Simulation summary

compound  space group  case  functional  remark  result
As2Te3O11  P-1  holes  r2SCAN + SOC  -  maximum PF/τ at 300 K 8.5 ×10¹⁰ W/(m K² s); maximum PF/τ at 600 K 16 ×10¹⁰ W/(m K² s); maximum PF/τ at 900 K 19 ×10¹⁰ W/(m K² s)
YScO2S  P4mm  electrons  HSE06 + SOC  -  maximum PF/τ at 300 K 7.5 ×10¹⁰ W/(m K² s); maximum PF/τ at 600 K 23 ×10¹⁰ W/(m K² s); maximum PF/τ at 900 K 42 ×10¹⁰ W/(m K² s)
ScGa(BO3)2  R-3  electrons  r2SCAN + SOC  -  maximum PF/τ at 300 K 21 ×10¹⁰ W/(m K² s); maximum PF/τ at 600 K 30 ×10¹⁰ W/(m K² s); maximum PF/τ at 900 K 30 ×10¹⁰ W/(m K² s)
CaPd(BO3)2  R-3  electrons  r2SCAN + SOC  -  maximum PF/τ at 300 K 25 ×10¹⁰ W/(m K² s); maximum PF/τ at 600 K 28 ×10¹⁰ W/(m K² s); maximum PF/τ at 900 K 26 ×10¹⁰ W/(m K² s)
Cd2SnO4 (cadmium stannate)  Pbam  holes  r2SCAN + SOC  The undoped crystal's own electrons and holes change the coefficient by 10 μV/K or more up to 10¹⁸ per cm³ at 900 K, and the second set's often at heavier doping and lower temperature too. Those values hang on the gap, and on giving electrons and holes the same relaxation time. r2SCAN usually makes a gap too narrow. HSE06 gives these bands a gap of 2.05 eV  maximum PF/τ at 300 K 23 ×10¹⁰ W/(m K² s); maximum PF/τ at 600 K 36 ×10¹⁰ W/(m K² s); maximum PF/τ at 900 K 40 ×10¹⁰ W/(m K² s)
Mg2SnF6  P-31m  holes  HSE06 + SOC  -  maximum PF/τ at 300 K 10 ×10¹⁰ W/(m K² s); maximum PF/τ at 600 K 30 ×10¹⁰ W/(m K² s); maximum PF/τ at 900 K 41 ×10¹⁰ W/(m K² s)
Sn3GeO5  P21  holes  r2SCAN + SOC  -  maximum PF/τ at 300 K 4.0 ×10¹⁰ W/(m K² s); maximum PF/τ at 600 K 13 ×10¹⁰ W/(m K² s); maximum PF/τ at 900 K 21 ×10¹⁰ W/(m K² s)
ScAlSe3  Ama2  electrons  r2SCAN + SOC  -  maximum PF/τ at 300 K 14 ×10¹⁰ W/(m K² s); maximum PF/τ at 600 K 34 ×10¹⁰ W/(m K² s); maximum PF/τ at 900 K 44 ×10¹⁰ W/(m K² s)
Ti(PO4)F  C2/c  electrons  r2SCAN + SOC  -  maximum PF/τ at 300 K 13 ×10¹⁰ W/(m K² s); maximum PF/τ at 600 K 20 ×10¹⁰ W/(m K² s); maximum PF/τ at 900 K 21 ×10¹⁰ W/(m K² s)
Al2GeTe  I-42d  holes  HSE06 + SOC  -  maximum PF/τ at 300 K with a Seebeck coefficient of at least 100 μV/K in magnitude 8.2 ×10¹⁰ W/(m K² s); maximum PF/τ at 600 K with a Seebeck coefficient of at least 100 μV/K in magnitude 32 ×10¹⁰ W/(m K² s)
K2Au2P2Se6  C2/m  electrons  HSE06 + SOC  -  maximum PF/τ at 300 K 5.8 ×10¹⁰ W/(m K² s); maximum PF/τ at 600 K 17 ×10¹⁰ W/(m K² s); maximum PF/τ at 900 K 31 ×10¹⁰ W/(m K² s)
AgCd2AlO4  I-42m  electrons  r2SCAN + SOC  The undoped crystal's own electrons and holes change the coefficient by 10 μV/K or more up to 10¹⁸ per cm³ at 300 K, up to 10¹⁹ at 600 K and up to 10¹⁹ at 900 K, and the second set's often at heavier doping and lower temperature too. Those values hang on the gap, and on giving electrons and holes the same relaxation time. r2SCAN usually makes a gap too narrow. HSE06 gives these bands a gap of 1.34 eV  maximum PF/τ at 300 K 1.9 ×10¹⁰ W/(m K² s); maximum PF/τ at 600 K 5.2 ×10¹⁰ W/(m K² s); maximum PF/τ at 900 K 9.1 ×10¹⁰ W/(m K² s)